Simulation summary

Q: What does r2SCAN give for Y4SnGe2 in #122?
A: The states at the Fermi level is 0.084 per eV per atom.

Q: What does r2SCAN give for CaSnF6 in #149 (at 16 gigapascals)?
A: The change in volume is -21.58 %.

Task: estimate the r2SCAN result for SrMgZnGa2 in #119.
Answer: formation energy -0.39 eV per atom

Q: What does r2SCAN give for Ca8Rh2Cu in Cm?
A: The volume is 30.0 Å³ per atom.

Q: What does r2SCAN give for ZrTaC in #156?
A: The quadrupole coupling size (Ta) is 24.1 MHz, the highest NQR line (Ta) is 5.17 MHz, the field gradient Vzz (C) is 0.08 ×10²¹ V/m² and the field gradient's asymmetry (C) is 0.00.

Q: What does r2SCAN give for RuGe2 in #12 (at 20 gigapascals)?
A: The lowest optical phonon at the zone centre (negative if imaginary) is 145.4 cm⁻¹.

Q: What does r2SCAN give for Nd3VO4Se3 in #6?
A: The nearest neighbours (V–O) is 1.98 Å, the nearest neighbours (Nd–O) is 2.34 Å, the nearest neighbours (Se–Se) is 2.48 Å and the nearest neighbours (V–Se) is 2.49 Å.

Task: estimate the r2SCAN result for NiSi2 on BP(001).
Answer: interface energy 1.20 J/m²

Q: What does r2SCAN+rVV10 give for Mg2SnBi in P4/mmm?
A: The width of hyperbolic range is 0.00 eV and the mean interband ε2 from 800 to 2500 nm is 14.

Task: estimate the r2SCAN+rVV10 result for BaSc2Se4 in Pnma.
Answer: distance to the next valence band 0.04 eV

Q: What does r2SCAN give for Co2Zr3B2N3 in I4/mmm?
A: The magnetic moment is 0.00 μB per atom.

Q: What does HSE06 give for a film of tetragonal InGaSb2(112) [zincblende (110)] on chalcopyrite AgInTe2(110), lattice match 2 (remark: not checked against measurements)?
A: The valence offset (film less substrate) is 0.52 eV and the conduction offset (film less substrate) is -0.17 eV.

Task: estimate the r2SCAN + SOC result for mobile holes (h⁺) in BaSrMg2F8 in #82 (remark: The holes are so heavy that they may hop rather than move in bands, which the calculation assumes).
Answer: highest power factor over relaxation time (300 K) 9.5 ×10¹⁰ W/(m K² s), highest power factor over relaxation time (600 K) 9.5 ×10¹⁰ W/(m K² s) and highest power factor over relaxation time (900 K) 8.8 ×10¹⁰ W/(m K² s)

Q: What does r2SCAN give for Y2ScMgN in #123?
A: The wavelength (dip in reflectance) is 720 nm and the reflectance (dip in reflectance) is 41 %.

Q: What does r2SCAN+rVV10 give for C12H13N3O3 in P-1?
A: The elastic constant (C45) is 0.4 GPa, the elastic constant (C46) is -1.0 GPa and the elastic constant (C56) is -0.5 GPa.

Q: What does HSE06 give for ZnGa2Br8 in C2/m?
A: The theoretical band gap is 4.16 eV.

Q: What does r2SCAN+rVV10 give for the α-Bi2Ti4O11(100)/cubic AlP(100) interface?
A: The work of separation is 1.39 J/m², the shortest distance across is 1.73 Å and the interface dipole is -0.84 eV.

Task: estimate the r2SCAN + SOC result for PtSi3P2 in #1 (remark: The undoped crystal's own electrons and holes change the coefficient by 10 μV/K or more up to 10¹⁹ per cm³ at 900 K, and the second set's often at heavier doping and lower temperature too. Those values hang on the gap, and on giving electrons and holes the same relaxation time. r2SCAN usually makes a gap too narrow. HSE06 gives these bands a gap of 1.00 eV).
Answer: undoped Seebeck coefficient with scattering by density of states (600 K) -428 μV/K and undoped Seebeck coefficient with scattering by density of states (900 K) -323 μV/K

Q: What does PBEsol give for TaV2C2As2 in #164?
A: The magnetic moment is 0.00 μB per atom.

Q: What does r2SCAN + SOC give for Ag2ZnSiO4 in I-4 (remark: The undoped crystal's own electrons and holes change the coefficient by 10 μV/K or more up to 10¹⁸ per cm³ at 600 K and up to 10¹⁹ at 900 K, and the second set's often at heavier doping and lower temperature too. Those values, of which some even have their sign reversed, hang on the gap, and on giving electrons and holes the same relaxation time. r2SCAN usually makes a gap too narrow. HSE06 gives these bands a gap of 2.06 eV)?
A: The undoped conductivity over relaxation time (600 K) is 0.0039 ×10¹⁸ per Ω m s and the undoped conductivity over relaxation time (900 K) is 0.11 ×10¹⁸ per Ω m s.

Q: What does LDA give for the neutral In vacancy (site 3 of 5) in In5GaSe4S2 in #156 (36-atom supercell, referenced to the pure elements) (remark: doubtful: it includes the strain energy of another functional's geometry)?
A: The formation energy is 2.58 eV.

Task: estimate the r2SCAN+rVV10 with HSE06 band edges result for P-3m1 TiS2(0001) on P-4m2 AlInAs2(112) [zincblende (110)].
Answer: valence offset (film less substrate) 0.47 eV and conduction offset (film less substrate) -0.32 eV

Task: estimate the r2SCAN result for Cu2PtIn in P4/mmm.
Answer: nearest neighbours (Cu–In) 2.73 Å and nearest neighbours (Cu–Pt) 2.73 Å

Q: What does r2SCAN+rVV10 give for BaAgN in #12?
A: The mean Bader charge (Ag) is -0.50 e, the mean Bader charge (Ba) is 1.29 e and the mean Bader charge (N) is -0.79 e.